First-principles data

| Formula | Space group | Case | Theory | Remark | Result | experiment |
|---|---|---|---|---|---|---|
| MgS | R3m | interstitial Li, in the growth that favours it most | r²SCAN with HSE06 band edges | - | formation energy at the VBM for charge state +1 -2.79 eV; formation energy at the VBM for charge state 0 1.64 eV | - |
| CrNiTe4 | #10 | - | HSE06 | - | calculated E_gap 0.00 eV | - |
| TiScSbO6 | #163 | magnesium at the scandium position (Mg(Sc)) | r²SCAN with HSE06 band edges | - | number of unpaired electrons per defect of charge +1 0.00; number of unpaired electrons per defect of charge 0 1; number of unpaired electrons per defect of charge -1 0.00 | - |
| (1 1 0) C15 Ni2Zr surface | - | top layer half a layer of Ni, then ZrNi | r²SCAN | - | Ni surface-atom displacement along the outward normal, referenced to the slab center -0.26 Å | - |
| ZnO | #160 | - | r²SCAN | - | r²SCAN bandgap excluding SOC 1.20 eV | ZnO (P63mc): band gap 3.2 eV (bulk) |
| SnLa2As | #63 | - | r²SCAN+rVV10 | - | ΔHf -1.37 eV per atom | - |
| scheelite-type ScVO4 | I41/a | neutral O vacancy, 24-atom cell, from the pure elements | r²SCAN+D3(BJ) | - | defect formation energy 4.52 eV | - |
| Y2MgIr4Ge3 | P-4m2 | - | r²SCAN | - | ħω_p (intraband, unscreened) 3.97 eV; unscreened plasma energy (minimum over polarisation directions) 3.56 eV; lowest bulk plasmon energy 18.71 eV; fraction of incident sunlight absorbed by an opaque specimen 46 %; visible light transmittance of a 10 nm film 26 %; hyperbolic bandwidth 0.00 eV | - |
| PbCdMnF6 | P-31c | - | r²SCAN+U | - | effective density of states in the valence band at 300 K 9.2e+19 per cm³; E(VB) − E(VB−1) in the spin channel of the valence-band maximum 0.10 eV; absolute energy difference between the majority- and minority-spin VBMs 1.61 eV | - |
| amorphous Te45Ge28S17Se10 | - | - | r²SCAN+rVV10 | a learned potential made the glass | mean Born effective charge of germanium 2.33 e; mean Born effective charge of sulfur -1.90 e; mean Born effective charge of selenium -1.57 e; mean Born effective charge of tellurium -0.40 e | - |
| Al4CO4 | Cmc21 | C vacancy | r²SCAN with HSE06 band edges | further charges may be stable | ZPL position for electron capture by a center of charge +2 2.87 eV; reorganization energy for electron capture by the q = +2 defect 1.15 eV; avg. phonon energy (e⁻ capture at q = +2) 63 meV; lower limit of the Huang-Rhys parameter for electron capture at q = +2 18.2; classical energy barrier to non-radiative electron capture by the defect in charge state +2 0.64 eV; luminescence band maximum for radiative capture of an electron by the defect with charge +2 1.71 eV | - |
| Cr2LaSi2C | #123 | +0.5% strain applied along the [001] axis | r²SCAN | without LO-TO splitting | highest-frequency Γ mode without LO–TO splitting 504 cm^-1 | - |